Calculated properties

## ZrCoPdAl (space group #216)
r2SCAN with spin–orbit coupling results
orbital moment μ<sub>L</sub> of Co for spins parallel to the c axis: 0.052 Bohr magnetons
orbital moment μ<sub>L</sub> of Pd for spins parallel to the c axis: 0.007 Bohr magnetons
cobalt orbital moment m<sub>orb</sub> for S ∥ a: 0.053 Bohr magnetons
palladium orbital moment m<sub>orb</sub> for S ∥ a: -0.001 Bohr magnetons

## Ta<sub>2</sub>RuAl<sub>3</sub> (space group #194)
PBEsol+DMFT results
maximum long-time d-shell magnetic moment in the paramagnetic phase: 0.120 Bohr magnetons
instantaneous d-shell moment (maximum over sites): 1.452 Bohr magnetons
m*/m<sub>band</sub>: 1.053